DFT results

Formula, Space group, Method, Remark, Result
CuAl2O4, P42/mcm, r²SCAN+U+rVV10, -, unit cell volume (Z = 2) 162.0 Å³
Cu2InAlSe4, I-4, PBEsol+D3, -, unit cell volume 353.3 Å³; number of formula units Z 2
AgGa, Pmmn, r²SCAN+rVV10, -, unit cell volume (4 atoms) 66.60 Å³
SrMg2In2, I4/mmm, PET-MAD-S 1.6 (machine-learned potential), doubtful: it relaxed to a cell whose proportions differ from the given one's by over 8%, unit cell volume 286.6 Å³; number of formula units Z 2
trigonal Cl2Sr2Te, #164, WC, -, unit cell volume (5 atoms) 155.1 Å³; volume per atom 31.02 Å³
MgSc2Ir, Fm-3m, MACE-MPA-0 (machine-learned potential), -, unit cell volume (16 atoms) 297.4 Å³; volume per atom 18.58 Å³
monoclinic TiVS4 (titanium vanadium sulfide), #12, r²SCAN+rVV10, -, unit cell volume 220.9 Å³; number of atoms in the cell 12
HfTaGe, Pnma, MACE-MPA-0 (machine-learned potential), -, unit cell volume 215.6 Å³; number of atoms in the cell 12
monoclinic Ga2AlP3 (gallium aluminum phosphide), #8, GFN1-xTB (tight binding), -, unit cell volume 530.8 Å³; number of formula units Z 4; volume per atom 22.11 Å³
triclinic Ti2FeCoSi (titanium iron cobalt silicide), #1, r²SCAN, -, unit cell volume 327.5 Å³; number of formula units Z 5; volume per atom 13.10 Å³
BaCrS2, P4/nmm, r²SCAN, -, unit cell volume (8 atoms) 195.0 Å³
monoclinic Al3Ga5GeO14, #8, r²SCAN, -, unit cell volume (Z = 2) 469.2 Å³